DFT results

Calculations on Au<sub>4</sub>HfScSi<sub>2</sub> (space group No. 38) with LDA (remark: doubtful: it includes the strain energy of another functional's geometry) yield a ΔH<sub>f</sub> of -0.54 eV/atom.

Calculations on LaPtCrO6 (space group P-31c) with r²SCAN yield an electron effective mass in the ab plane of 2.4 m_e and an electron effective mass along c of 40 m_e.

Calculations on CoGeNiZn (space group No. 216) with r²SCAN yield a real part of the dielectric function at 633 nm of 2.3 and a dielectric loss factor ε″ at 633 nm wavelength of 15.

With r²SCAN+rVV10, we obtain for AcKTe<sub>2</sub> (space group No. 227) a maximum acousto-optic figure of merit M<sub>2</sub> for longitudinal waves of 24.32 10⁻¹⁵ s³/kg, a highest value of the Brillouin figure n⁷p²/(ρv) of 498 10⁻⁹ m² s/kg, a pressure coefficient of the mean refractive index of 26.07 10⁻³ per GPa and a largest stress-optical coefficient of 16.74 per TPa.

Calculations on Hf3Ni2RhGa3 (space group P-62m) with r²SCAN yield a ρλ along the worst axis of 111 ×10⁻¹⁶ Ω m².

Calculations on F<sub>i</sub> in F<sub>6</sub>TiZn (space group No. 148) (in the growth regime where the defect forms most readily) with r²SCAN with HSE06 band edges yield a formation energy E<sub>f</sub> of the defect with charge +1 for a Fermi level at the top of the valence band of 0.89 eV, a formation energy E<sub>f</sub> of the defect with charge 0 for a Fermi level at the top of the valence band of 2.31 eV and a formation energy E<sub>f</sub> of the defect with charge -1 for a Fermi level at the top of the valence band of 4.68 eV.

With r²SCAN, we obtain for Ti3AuZn2 (space group P4/mmm) an interband contribution to ε<sub>2</sub> at 0.5 eV of 54, an interband contribution to ε<sub>2</sub> at 0.75 eV of 35, an interband contribution to ε<sub>2</sub> at 1 eV of 26, an interband contribution to ε<sub>2</sub> at 1.25 eV of 20, an interband contribution to ε<sub>2</sub> at 1.5 eV of 21 and an interband contribution to ε<sub>2</sub> at 2 eV of 16.

With r²SCAN with HSE06 band edges, we obtain for Tm on the Ac site in TmAcWO₆ (space group P312) (growth conditions most conducive to defect formation) a formation energy (E<sub>F</sub> = E<sub>g</sub>/2) of 1.59 eV.

With PBEsol, we obtain for Ru substituting for Ge (6-fold site) in Ge3N4 (space group I41/amd) (1 in 12) a calculated energy gap between occupied and unoccupied states of 0.254 eV.

Calculations on Ca<sub>6</sub>MgZn<sub>5</sub> (space group No. 65) with r²SCAN yield a plasma frequency of 4.95 eV, a root-mean-square Fermi velocity of 6.14 ×10⁵ m/s, an electrical resistivity times electron MFP of 13.2 ×10⁻¹⁶ Ω m², a minimum plasma energy ħω_p of 4.69 eV, a ħω_p (max) of 5.35 eV and a resistivity–mean free path product along the best axis of 11.6 ×10⁻¹⁶ Ω m².

With r²SCAN, we obtain for Ni<sub>4</sub>B<sub>3</sub> on a Si(110) substrate an energy per unit interface area of 0.53 J/m².

With HSE06 with spin–orbit coupling, we obtain for n-type conduction in AgSiY (space group No. 189) a Seebeck coefficient (1e+18 cm⁻³ doping, 600 K) of -21 μV K⁻¹, a Seebeck coefficient (1e+19 cm⁻³ doping, 600 K) of -22 μV K⁻¹, a Seebeck coefficient (1e+20 cm⁻³ doping, 600 K) of -29 μV K⁻¹ and a Seebeck coefficient (1e+21 cm⁻³ doping, 600 K) of -32 μV K⁻¹.